With r2SCAN, we obtain for CaNiZn$_{11}$ in C2/m, #12 a formation energy relative to the convex hull of 38 meV/atom, an E$_{coh}$ of 1.95 eV atom⁻¹, a DOS(E$_{F}$) of 0.36 per eV per atom, a γ$_{bare}$ of 10.9 mJ/(mol K²) and a density of 7.01 g cm⁻³.